We ran r²SCAN+rVV10 on cubic Cu (111) covered by tetragonal TaP (103) and found that its work per unit area to separate the interface into two free surfaces is 2.85 J/m2, its shortest nearest-neighbour distance across the interface is 2.21 angstrom and its contact potential is 0.0223 eV.

We ran r²SCAN on Bi2OF4(310) surface [C2/c, No. 15] and found that its E_surf is 0.4 J/m2.

We ran DD-RSH-CAM on an Al atom occupying a C lattice site (Al(C)) in Si2(CN2)N2 [Aea2, No. 41] and found that its E_ZPL (electron capture, initial charge 0) is 4.32 eV, its structural relaxation energy after a defect of charge 0 captures an electron is 1.39 eV, its mean phonon energy of the q → q − 1 electron-capture transition with q = 0 is 78 meV, its classical electron capture barrier for charge state 0 is 1.55 eV, its free-to-bound emission peak (radiative electron capture, initial q = 0) is 2.93 eV and its luminescence band width at room temperature for capture of an electron by the defect with charge 0 is 0.81 eV.

When conduction electrons in Ba3Al2S6 [C2/c, No. 15] is calculated with r²SCAN + SOC, the S at carrier concentration 1e+18 cm⁻³ and T = 300 K is -603 uV/K, the S at carrier concentration 1e+19 cm⁻³ and T = 300 K is -405 uV/K, the S at carrier concentration 1e+20 cm⁻³ and T = 300 K is -213 uV/K and the S at carrier concentration 1e+21 cm⁻³ and T = 300 K is -65 uV/K.

When Mg3Ag2In3 [R32] is calculated with r²SCAN, the cell volume per atom is 21 Å³ per atom.

When Mn5PdCo6 [Cmmm] is calculated with r²SCAN, the cell volume per atom is 12 Å³ per atom.

When Sr3CrP3 [Cmce, No. 64] is calculated with r²SCAN+rVV10, the μ_Cr is 2.70 μB.

When K3Mn2Br5Cl2 [I4/mmm] is calculated with r²SCAN+U+rVV10 shifted to the HSE06 gap, the static refractive index n(0) is 1.76, the ion-clamped dielectric constant is 3.11, the n at 589 nm is 1.80, the zero-frequency electronic birefringence Δn(0) is 0.020, the refractive-index anisotropy at 589 nm is 0.024 and the Abbe number V_d is 29.

When La2Co3 [Cmce, No. 64] is calculated with r²SCAN, the G-modulus is 14.4 GPa, the Young modulus is 40.2 GPa, the Poisson's ratio is 0.39, the mass density is 7.56 g cm⁻³, the bulk modulus is 63.2 GPa and the elastic anisotropy (universal index) is 9.7.

We ran r²SCAN on γ-BiBO [P21/c, No. 14] (temperature: 600 K) and found that its frequency ω at which the normalized cumulative κ_L reaches 50% is 131 cm-1 and its frequency ω at which the normalized cumulative κ_L reaches 90% is 703 cm-1.

We ran r²SCAN+rVV10 with HSE06 band edges on an O atom occupying a Se lattice site (O(Se)) in γ-gallium(II) selenide [R3m, No. 160] (3a site, fractional coordinates 0, 0, 0.29, growth limit where the defect forms most readily) and found that its formation energy in the 0 charge state with the Fermi level at the valence band maximum is 0.92 eV, its formation energy in the -1 charge state with the Fermi level at the valence band maximum is 3.08 eV and its formation energy in the -2 charge state with the Fermi level at the valence band maximum is 4.82 eV.

We ran r²SCAN on HfZrPd [P4/mmm, No. 123] and found that its cell volume per atom is 20 Å³ per atom.

When cubic YZn (100) covered by hexagonal TaSi2 (10-10) is calculated with r²SCAN+rVV10, the work per unit area to separate the interface into two free surfaces is 3.12 J/m2, the shortest nearest-neighbour distance across the interface is 2.67 angstrom and the contact potential is 1.43 eV.

We ran HSE06 on Li2CdGa2O5 [C222, No. 21] and found that its total magnetic moment per atom is 0.0 Bohr magnetons per atom.

When tetragonal CuBS2 (110) on orthorhombic RuAs2 (010) is calculated with r²SCAN+rVV10 with HSE06 band edges, the valence band lineup (film measured from the substrate) is -0.58 eV and the conduction band lineup (film measured from the substrate) is 1.16 eV.

When Eu2InNbO6 [P21/c] is calculated with r²SCAN, the energy above the ground-state hull is 9 meV per atom, the atomization energy per atom is 5.90 eV/atom and the mass density is 7.60 g cm⁻³.

When Ca2CuO2F2 [I4/mmm] is calculated with r²SCAN+U, the F-site V_zz is 0.39 ×10²¹ V/m² and the (V_xx − V_yy)/V_zz at the F site is 0.00.

We ran PBEsol+DMFT on Zr2VS4Te2 [Cm, No. 8] (+4.5% shear deformation between [010] and [001]) and found that its largest long-lived d-shell local moment in the paramagnetic state is 1.412 μB, its max. d-shell μ_inst is 2.140 μB and its quasiparticle mass renormalization is 2.201.

We ran r²SCAN+U on Ba3NiSn2O9 [P-3m1, No. 164] and found that its theoretical full band gap of the gapped spin channel is 2.21 eV.

When BaMgAg2Zn2 [P-3m1, No. 164] is calculated with r²SCAN, the bare conduction-electron plasma energy E_p is 5.18 eV, the minimum Drude plasma frequency over polarization directions is 2.56 eV, the lowest plasmon energy is 8.34 eV, the LSPR quality factor −ε′/ε″ (λ = 633 nm) is 0.86, the absorptance averaged over the solar spectrum in the opaque limit is 32 % and the visible light transmission (VLT) through a 10 nm film is 36 %.

When Mg2PtCu3 [R-3m, No. 166] is calculated with r²SCAN, the average volume of magnesium atoms by Bader partitioning is 6.1 Å³, the average volume of platinum atoms by Bader partitioning is 28.3 Å³ and the average volume of copper atoms by Bader partitioning is 15.8 Å³.

We ran r²SCAN with HSE06's shift on germanium-antimony-selenium glass (11 at.% Ge, 12 at.% Sb and 77 at.% Se) (remark: a learned potential made the glass) and found that its refractive index n at λ = 1550 nm is 2.774.

We ran r²SCAN on Nb5Mo3 [P4/mmm] (+1% biaxial strain in the (100) plane) and found that its minimum optical phonon frequency ω_min at the Γ point (imaginary modes negative) is 42.98 cm-1.

We ran r²SCAN+rVV10 on C4H4F3LiO6S [P21/c] and found that its avg. Bader charge (Li) is 0.91 e, its avg. Bader charge (H) is 0.09 e, its avg. Bader charge (C) is 1.26 e, its avg. Bader charge (O) is -1.30 e, its avg. Bader charge (S) is 3.49 e and its avg. Bader charge (F) is -0.67 e.

We ran r²SCAN+rVV10 with HSE06 band edges on interstitial Li in rhombohedral SbI3 [R-3] (remark: further charges may be stable) and found that its (+1/0) charge transition level above the VBM is 2.00 eV and its (+1/0) charge transition level below the CBM is 0.62 eV.

When the (130) surface of Hf3ZnN [Cmcm] is calculated with r²SCAN, the E_surf is 1.9 J/m2.

We ran r²SCAN on GdMn12 [Imm2, No. 44] and found that its real part of the dielectric function at 633 nm is 2.2 and its imaginary part of the dielectric constant at a wavelength of 633 nm is 17.

When Ti4O5 [I4/m, No. 87] is calculated with r²SCAN+U shifted to the HSE06 gap, the ordinary refractive index at 589 nm is 3.80 and the c-axis refractive index at 589 nm is 3.44.

When calcium metatantalate (CaTa2O6) [Pm-3, No. 200] is calculated with r²SCAN, the first-neighbor distance r(Ta–O) is 1.97 angstrom and the first-neighbor distance r(Ca–O) is 2.35 angstrom.

We ran r²SCAN on BaLaGa4 [Immm] and found that its L* value is 71, its a* is -1, its b* is -4 and its C*_ab is 4.

When Ca6TaO8 [Fm-3m] is calculated with r²SCAN, the DOS(E_F) is 0.31 per eV per atom.

When C8H11FN6O7 [Cc] is calculated with r²SCAN + SOC, the valence-band spin splitting is 0.00 meV and the conduction band spin-splitting energy is 0.00 meV.